First-principles data

r²SCAN run on BaIrGe3 in I4mm finished: phonon-limited resistivity at 300 K along the best direction in r2SCAN = 23.02 μΩ cm